DFT results

Task: estimate the HSE06 result for Ba4FeNbO8 (Cmmm).
Answer: cell volume (Z = 2) 439.0 Å³ and volume per atom 15.68 Å³

Task: estimate the r²SCAN result for MgO$_{2}$Zn (R3m, #160).
Answer: cell volume V (hexagonal axes) 283.8 Å³ and number of formula units Z 6